{"compound": "monoclinic Nd₄Ni₃O₁₀", "space_group": "P2₁/c, No. 14", "method": "r²SCAN+U", "spin polarisation of current [%]": 100}